According to r2SCAN, Sr₁₀(PO₄)₆S in P-3 has a directionally averaged linear thermal expansion coefficient α_L at 100 K of 7.2 10⁻⁶/K, a directionally averaged linear thermal expansion coefficient α_L at 200 K of 10.4 10⁻⁶/K, a directionally averaged linear thermal expansion coefficient α_L at 300 K of 11.6 10⁻⁶/K, a directionally averaged linear thermal expansion coefficient α_L at 400 K of 12.2 10⁻⁶/K, a directionally averaged linear thermal expansion coefficient α_L at 500 K of 12.5 10⁻⁶/K and a directionally averaged linear thermal expansion coefficient α_L at 700 K of 12.9 10⁻⁶/K.